{"compound": "monoclinic Ag1 F6 In1 Rb1", "space_group": "C2", "method": "PET-MAD-S 1.6 (machine-learned potential)", "cell volume V (Z = 2) [Å³]": 350.2, "volume per atom [Å³]": 19.46}
{"compound": "Hg2Ca2AsSb", "space_group": "P4mm", "method": "PBE", "cell volume [Å³]": 191.2, "number of formula units Z": 1}